{"formula": "Ag2Br6Hf", "sg": "P-31m", "xc": "r2SCAN+rVV10", "unit cell volume (9 atoms) [Å³]": 258.6}